compound; space group; case; method; remark; result
Sn2TeSe6; C2/m; electrons; HSE06 + spin-orbit coupling; -; "thermopower S with 1e+18 carriers/cm³ at 300 K -466 μV K⁻¹; thermopower S with 1e+19 carriers/cm³ at 300 K -274 μV K⁻¹; thermopower S with 1e+20 carriers/cm³ at 300 K -116 μV K⁻¹; thermopower S with 1e+21 carriers/cm³ at 300 K -30 μV K⁻¹"
SrHfO3; P4/mbm; electrons; r²SCAN + spin-orbit coupling; -; "thermopower S with 1e+18 carriers/cm³ at 300 K -428 μV K⁻¹; thermopower S with 1e+19 carriers/cm³ at 300 K -238 μV K⁻¹; thermopower S with 1e+20 carriers/cm³ at 300 K -100 μV K⁻¹; thermopower S with 1e+21 carriers/cm³ at 300 K -33 μV K⁻¹"
Sr4SnO6; R-3c; electrons; r²SCAN + spin-orbit coupling; -; "thermopower S with 1e+18 carriers/cm³ at 300 K -365 μV K⁻¹; thermopower S with 1e+19 carriers/cm³ at 300 K -178 μV K⁻¹; thermopower S with 1e+20 carriers/cm³ at 300 K -52 μV K⁻¹"
hexagonal LaMg3As3; P63/mmc; valence-band holes; HSE06 + spin-orbit coupling; -; "thermopower S with 1e+18 carriers/cm³ at 300 K 544 μV K⁻¹; thermopower S with 1e+19 carriers/cm³ at 300 K 346 μV K⁻¹; thermopower S with 1e+20 carriers/cm³ at 300 K 148 μV K⁻¹; thermopower S with 1e+21 carriers/cm³ at 300 K 35 μV K⁻¹"
hexagonal La3ZnAlS7; P63; electron transport; HSE06 + spin-orbit coupling; -; "thermopower S with 1e+18 carriers/cm³ at 300 K -581 μV K⁻¹; thermopower S with 1e+19 carriers/cm³ at 300 K -383 μV K⁻¹; thermopower S with 1e+20 carriers/cm³ at 300 K -189 μV K⁻¹; thermopower S with 1e+21 carriers/cm³ at 300 K -37 μV K⁻¹"
monoclinic AgCdGaTe3; Cm; electron transport; r²SCAN + spin-orbit coupling; The undoped crystal's own electrons and holes change the coefficient by 10 μV/K or more up to 10¹⁸ per cm³ at 600 K and up to 10¹⁹ at 900 K, and the second set's often at heavier doping and lower temperature too. Those values hang on the gap, and on giving electrons and holes the same relaxation time. r2SCAN usually makes a gap too narrow. HSE06 gives these bands a gap of 0.61 eV; "thermopower S with 1e+18 carriers/cm³ at 300 K -170 μV K⁻¹; thermopower S with 1e+19 carriers/cm³ at 300 K -73 μV K⁻¹; thermopower S with 1e+20 carriers/cm³ at 300 K -65 μV K⁻¹"
Lu2MoO6; C2/c; holes; HSE06 + spin-orbit coupling; -; "thermopower S with 1e+18 carriers/cm³ at 300 K 656 μV K⁻¹; thermopower S with 1e+19 carriers/cm³ at 300 K 457 μV K⁻¹; thermopower S with 1e+20 carriers/cm³ at 300 K 256 μV K⁻¹; thermopower S with 1e+21 carriers/cm³ at 300 K 38 μV K⁻¹"
BaAl2Te4; Cccm; holes; HSE06 + spin-orbit coupling; -; "thermopower S with 1e+18 carriers/cm³ at 300 K 497 μV K⁻¹; thermopower S with 1e+19 carriers/cm³ at 300 K 307 μV K⁻¹; thermopower S with 1e+20 carriers/cm³ at 300 K 148 μV K⁻¹; thermopower S with 1e+21 carriers/cm³ at 300 K 45 μV K⁻¹"
monoclinic ordered AgTe0.5S1.5; Cc; valence-band holes; r²SCAN + spin-orbit coupling; -; "thermopower S with 1e+18 carriers/cm³ at 300 K 628 μV K⁻¹; thermopower S with 1e+19 carriers/cm³ at 300 K 430 μV K⁻¹; thermopower S with 1e+20 carriers/cm³ at 300 K 239 μV K⁻¹; thermopower S with 1e+21 carriers/cm³ at 300 K 94 μV K⁻¹"
gamma-Si3N4; -; valence-band holes; r²SCAN + spin-orbit coupling; -; "thermopower S with 1e+18 carriers/cm³ at 300 K 726 μV K⁻¹; thermopower S with 1e+19 carriers/cm³ at 300 K 527 μV K⁻¹; thermopower S with 1e+20 carriers/cm³ at 300 K 330 μV K⁻¹; thermopower S with 1e+21 carriers/cm³ at 300 K 140 μV K⁻¹"
triclinic Ba3SrSb2O9; P-1; electron transport; HSE06 + spin-orbit coupling; -; "thermopower S with 1e+18 carriers/cm³ at 300 K -378 μV K⁻¹; thermopower S with 1e+19 carriers/cm³ at 300 K -190 μV K⁻¹; thermopower S with 1e+20 carriers/cm³ at 300 K -61 μV K⁻¹"
CaBi2ZrO6; R3; holes; HSE06 + spin-orbit coupling; The holes are so heavy that they may hop rather than move in bands, which the calculation assumes; "thermopower S with 1e+18 carriers/cm³ at 300 K 743 μV K⁻¹; thermopower S with 1e+19 carriers/cm³ at 300 K 544 μV K⁻¹; thermopower S with 1e+20 carriers/cm³ at 300 K 347 μV K⁻¹; thermopower S with 1e+21 carriers/cm³ at 300 K 155 μV K⁻¹"